GaLaSe2 (#6) was studied in r2SCAN+rVV10, where its bulk over shear modulus equals 1.63, its longitudinal sound speed equals 4.38 km/s, its transverse sound speed equals 2.54 km/s, its mean sound speed equals 2.82 km/s, its Debye temperature equals 289 K and its minimum lattice thermal conductivity equals 0.62 W/(m K).

Within r2SCAN, IrY5Se4 (#139) is found to have an absorption of a small sphere in water (400 to 700 nm) of 19 μm²/μm³ and an absorption of a small sphere in water (700 to 1350 nm) of 16 μm²/μm³.

Cu2SrBaSe2F2 (#99) was studied in r2SCAN shifted to the HSE06 gap, where its refractive index at long wavelengths equals 2.32, its electronic permittivity equals 5.36, its refractive index at 589 nm equals 2.47, its birefringence at long wavelengths equals 0.143, its birefringence at 589 nm equals 0.218 and its onset of direct absorption at 1 per μm equals 2.58 eV.

PtPdNa4H4 (#123) was studied in r2SCAN, where its nearest neighbours (Pt–H) equals 1.66 Å, its nearest neighbours (Pd–H) equals 1.68 Å and its nearest neighbours (Na–H) equals 2.33 Å.

Within HSE06+SOC, electrons in pyrite-type PdSb2 is found to have a Seebeck coefficient at 300 K (doping 1e+18 per cm³) of 21 μV/K, a Seebeck coefficient at 300 K (doping 1e+19 per cm³) of 21 μV/K, a Seebeck coefficient at 300 K (doping 1e+20 per cm³) of 21 μV/K and a Seebeck coefficient at 300 K (doping 1e+21 per cm³) of 7 μV/K.

The point defect H(i) in kesterite SnZnCuAgSe4 (at the chemical potential limit most favorable to the defect) was studied in r2SCAN+rVV10 with HSE06 band edges, where its formation energy with Fermi level in mid gap equals 1.38 eV.

Within r2SCAN+rVV10, lithium(110) grown on SrSn(001), coincidence cell 3 is found to have a work of separation of 1.10 J/m², a shortest distance across of 2.74 Å and a contact potential of -0.0462 eV.

Within r2SCAN with HSE06 band edges, interstitial F in Rb2NaAl6F21 (C2) (in the growth that favours it most) (remark: By its imaginary polar vibration the perfect crystal would distort at 0 K, and these numbers are for the undistorted form) is found to have a formation energy with Fermi level at valence band top (charge +1) of 0.43 eV, a formation energy with Fermi level at valence band top (charge 0) of 1.77 eV and a formation energy with Fermi level at valence band top (charge -1) of 6.27 eV.

CrSr2N3 (#2) was studied in r2SCAN, where its rms displacement at 298 K (Sr, a) equals 0.096 Å, its rms displacement at 298 K (Sr, b) equals 0.080 Å, its rms displacement at 298 K (Sr, c) equals 0.081 Å, its rms displacement at 298 K (Cr, a) equals 0.068 Å, its rms displacement at 298 K (Cr, b) equals 0.064 Å and its rms displacement at 298 K (Cr, c) equals 0.063 Å.

MnVP2O8 (#11) was studied in r2SCAN+U, where its magnetisation equals 0.49 T.

PdMnSeS3 (#8) was studied in r2SCAN+rVV10, where its net moment equals 0.5 μB per atom.

RuTa5 (#12) was studied in PBEsol, where its lowest optical phonon at the zone centre (negative if imaginary) equals 119.7 cm⁻¹.